We ran GGA-PBEsol on In5P2Sb3 (space group R3m) and found that its conventional cell volume (hexagonal axes) is 920.4 Å³ and its number of formula units Z is 3.
We ran rev-vdW-DF2 on TiSSe (space group P3m1) and found that its conventional cell volume is 61.24 Å³ and its number of atoms in the cell is 3.
We ran vdW-DF2 on NiPdCu8In2 (space group Immm) and found that its conventional cell volume (Z = 2) is 366.7 Å³.
When CaS3 (space group Aea2) is calculated with DFT-LDA, the conventional cell volume (16 atoms) is 326.2 Å³.
When Cr2Ti3C2N3 (space group R3m) is calculated with MACE-MPA-0 (machine-learned potential), the conventional cell volume (hexagonal axes, Z = 3) is 280.0 Å³ and the volume per atom is 9.334 Å³.
When Pb3CdSeTe3 (space group Cm) is calculated with PET-OMat-S (machine-learned potential), the conventional cell volume is 526.2 Å³ and the number of atoms in the cell is 16.
When GeH4 (space group I-43m) is calculated with r2SCAN+D3(BJ) (remark: doubtful: two programs disagree under rev-vdW-DF2), the conventional cell volume is 138.5 Å³, the number of formula units Z is 2 and the volume per atom is 13.85 Å³.
When B2 InPd is calculated with PET-MAD-S 1.6 (machine-learned potential), the conventional cell volume is 35.11 Å³ and the number of formula units Z is 1.
When AlAcO3 (space group Pnma) is calculated with r2SCAN meta-GGA, the conventional cell volume is 303.6 Å³ and the number of atoms in the cell is 20.
When La2WC2 (space group P42/mnm) is calculated with r2SCAN meta-GGA, the conventional cell volume is 363.6 Å³, the number of atoms in the cell is 20 and the volume per atom is 18.18 Å³.
When HfWSi (space group I4mm) is calculated with GGA-PBEsol, the conventional cell volume is 98.43 Å³ and the number of formula units Z is 2.
When Chevrel-phase Mo3Se4 is calculated with GGA-PBEsol, the conventional cell volume (hexagonal axes, 42 atoms) is 866.2 Å³.
When Pt3TiSi3Ge (space group Pm) is calculated with GGA-PBE, the conventional cell volume (Z = 1) is 127.7 Å³.
We ran GGA-PBE on In2Ag (space group R3m) and found that its conventional cell volume (hexagonal axes, Z = 3) is 214.1 Å³.
We ran GGA-PBE on NaTl-type CdLi (space group Fd-3m) and found that its conventional cell volume (Z = 8) is 305.1 Å³.
We ran r2SCAN meta-GGA on tetragonal PbTiO3 (space group P4mm) (remark: doubtful: it relaxed to a cell whose proportions differ from the given one's by over 8%) and found that its conventional cell volume (Z = 1) is 65.23 Å³.